First-principles data

Crystal	System	Method	Remark	Result
rutile germanium(IV) oxide	silver interstitial migration, q = +1	RPA+ on HSE06's orbitals	this method missed its lab check	activation energy for migration along [0 0 1] 0.17 eV
GaP	Co migration by the interstitial mechanism, zinc-blende, charge +1, unpaired electrons: 2	RPA+ on r²SCAN's orbitals	-	3D migration barrier 0.64 eV